DFT results

monoclinic BiSbS<sub>3</sub> (space group Cm, No. 8) | PBE+D3(BJ) | unit cell volume (20 atoms) 483.1 Å³
rhombohedral AgSb<sub>3</sub> (space group R-3m, No. 166) | PET-OMat-S (machine-learned potential) | unit cell volume (hexagonal axes, Z = 3) 321.0 Å³
monoclinic NbSnO<sub>4</sub> (space group P2/c, No. 13) | MACE-MPA-0 (machine-learned potential) | unit cell volume 158.9 Å³ | number of formula units Z 2
trigonal HfNb<sub>3</sub>V<sub>2</sub>N<sub>6</sub> (space group P3m1, No. 156) | DFT (LDA) | unit cell volume (12 atoms) 118.5 Å³ | volume per atom 9.872 Å³
orthorhombic CoSbP (space group Pbca, No. 61) | DFT-r2SCAN | unit cell volume 388.1 Å³ | number of atoms in the cell 24
orthorhombic Ru<sub>4</sub>NiCu<sub>3</sub>Al<sub>8</sub> (space group Amm2, No. 38) | DFT-PBEsol | unit cell volume (Z = 2) 413.8 Å³ | volume per atom 12.93 Å³
tetragonal AgAlSiTe<sub>4</sub> (space group I-4, No. 82) | DFT-PBEsol | unit cell volume (Z = 2) 414.2 Å³
hexagonal NiMnS<sub>2</sub> (space group P6<sub>3</sub>/mmc, No. 194) | r²SCAN+rVV10 | unit cell volume 244.6 Å³ | number of atoms in the cell 16 | volume per atom 15.29 Å³
WCu (space group Cmme) | DFT (LDA) | unit cell volume 106.9 Å³ | number of atoms in the cell 8 | volume per atom 13.36 Å³
orthorhombic RbAuO<sub>2</sub> (space group Cmcm, No. 63) | DFT-r2SCAN | unit cell volume (16 atoms) 346.9 Å³
tetragonal FeF<sub>5</sub> (space group I4/m, No. 87) | r²SCAN+U | unit cell volume 156.5 Å³ | number of formula units Z 2
triclinic MgAu<sub>3</sub>Ge (space group P-1, No. 2) | DFT-r2SCAN | unit cell volume (Z = 2) 178.0 Å³
trigonal Ag<sub>2</sub>CuSn (space group P3m1, No. 156) | PET-OMat-S (machine-learned potential) | unit cell volume (Z = 1) 74.35 Å³
Ce2ZrO6 (space group P-3m1) | PET-OMat-S (machine-learned potential) | unit cell volume (9 atoms) 114.9 Å³
orthorhombic Sr<sub>2</sub>ZnAsBi (space group Cmc2<sub>1</sub>, No. 36) | DFT-r2SCAN | unit cell volume (20 atoms) 622.1 Å³
orthorhombic PtZn<sub>3</sub> (space group Pmmn, No. 59) | DFT-r2SCAN | unit cell volume 112.2 Å³ | number of atoms in the cell 8
orthorhombic Ti<sub>6</sub>MoAl<sub>5</sub> (space group Cmmm, No. 65) | optPBE-vdW | unit cell volume (24 atoms) 388.5 Å³
hexagonal SrAuGe (space group P-6m2, No. 187) | DFT-r2SCAN | unit cell volume 75.78 Å³ | number of atoms in the cell 3
rhombohedral ordered Ba<sub>0.5</sub>Sr<sub>0.5</sub>Cl<sub>2</sub> (space group R-3m, No. 166) | DFT-HSE06 | unit cell volume (hexagonal axes, 18 atoms) 555.0 Å³ | volume per atom 30.83 Å³
tetragonal UCu<sub>4</sub>Al<sub>8</sub> (space group I4/mmm, No. 139) | DFT-PBEsol | unit cell volume (26 atoms) 386.9 Å³
trigonal platinum(IV) sulfide (PtS<sub>2</sub>) (space group P-3m1, No. 164) | PBE+D3(BJ) | unit cell volume 51.78 Å³ | number of formula units Z 1 | volume per atom 17.26 Å³
cubic InGe (space group Fd-3m, No. 227) | TM | unit cell volume 341.3 Å³ | number of formula units Z 8 | volume per atom 21.33 Å³
tetragonal ordered Sr<sub>0.5</sub>Ba<sub>0.5</sub>F<sub>2</sub> (space group P4/mmm, No. 123) | PW91 | unit cell volume 111.0 Å³ | number of atoms in the cell 6 | volume per atom 18.50 Å³
L13 Pt<sub>3</sub>Cu | PET-OMat-S (machine-learned potential) | unit cell volume 117.9 Å³ | number of formula units Z 2